DFT results

According to r2SCAN meta-GGA, orthorhombic AgGaSeTe (I2$_{1}$2$_{1}$2$_{1}$, orthorhombic) has an enthalpy of formation of -0.4 eV atom⁻¹.
At the DD-RSH-CAM level, a N$_{\mathrm{O}}$ center in monoclinic K$_{3}$NaTh$_{2}$O$_{6}$ (C2/c, monoclinic) (site 8f at 0.15 0.27 0.65) shows an ε(+1/0) − E$_{v}$ of 2.70 eV, an E$_{c}$ − ε(+1/0) of 4.35 eV, an ε(0/-1) − E$_{v}$ of 4.03 eV and an E$_{c}$ − ε(0/-1) of 3.02 eV.